Computed values

| Formula | Symmetry | System | Functional | Result |
|---|---|---|---|---|
| NaVO2F2 | P2_1, #4 | interstitial fluorine (F_i) | r²SCAN with HSE06 band edges | N_unpaired (q = +2) 1; N_unpaired (q = +1) 0.00; N_unpaired (q = -1) 0.00 |
| Ba3HfF10 | Cmcm, #63 | hafnium antisite on the barium site (HfBa), site 4c at 0 0.11 0.25 | r²SCAN with HSE06 band edges | N_unpaired (q = +2) 0.00; N_unpaired (q = 0) 0.00; N_unpaired (q = -1) 1 |